At the DFT (r2SCAN) level, NiPd5Al6 in Immm, No. 71 shows an elastic constant (C44) of 94.9 GPa, an elastic constant (C55) of 34.1 GPa and an elastic constant (C66) of 94.8 GPa.